First-principles data

Formula  Space group  Theory  Remark  Result
Fm-3m MgS(100) on P63/mmc Li3P(0001)  -  r2SCAN+rVV10 with HSE06 band edges  -  VBO (MgS relative to Li3P) -1.53 eV; CBO (MgS relative to Li3P) 1.02 eV
cadmium tin phosphide chalcopyrite  -  r2SCAN+rVV10  -  (s11 + s12) at T = 0 K 12.2 1/TPa; S13 at 0 K -7.21 1/TPa; S33 at 0 K 19.5 1/TPa
C2N3S3  P21/c  r2SCAN+rVV10  -  elastic tensor component C11 37.8 GPa; elastic tensor component C12 9.5 GPa; elastic tensor component C13 11.9 GPa; elastic tensor component C22 17.1 GPa; elastic tensor component C23 6.9 GPa; elastic tensor component C33 36.0 GPa
SrBa2Sb2  P-3m1, trigonal  DFT (PBEsol)  without LO-TO splitting  highest-frequency Γ mode without LO–TO splitting 119 cm-1
eta-carbide-type Fe3Mo3N  -  DFT (r2SCAN)  -  crystallographic density D_x 9.01 g/cc; decomposition energy (negative if stable) 21 meV per atom; cohesion energy 5.22 eV atom⁻¹; total DOS at the Fermi energy 0.77 per eV per atom
Lu2Ge2O7  P41212  DFT (r2SCAN)  -  Ge 4p orbital occupancy per atom 1.0; barycentre of the filled part of the Ge 4p band referenced to the valence band edge E_v -3.73 eV; O 2p orbital occupancy per atom 5.0; barycentre of the filled part of the O 2p band referenced to the valence band edge E_v -2.03 eV
TiAg2K2Te4  C222, orthorhombic  r2SCAN+rVV10  -  mean Bader basin volume V_Bader of K 23.4 Å³; mean Bader basin volume V_Bader of Ag 24.1 Å³; mean Bader basin volume V_Bader of Ti 12.1 Å³; mean Bader basin volume V_Bader of Te 45.3 Å³
Pt4Pd3Hf  Immm, orthorhombic  DFT (r2SCAN)  -  DOS at E_F with SOC 0.66 per eV per atom